{"compound": "tetragonal Ca3MgCuAg", "space_group": "I4/mmm, tetragonal", "method": "HSE06", "cell volume [Å³]": 656.1, "number of formula units Z": 4}
{"compound": "ZrNbSn", "space_group": "I4/mmm", "method": "HSE06", "unit cell volume [Å³]": 252.4, "number of formula units Z": 4, "volume per atom [Å³]": 21.03}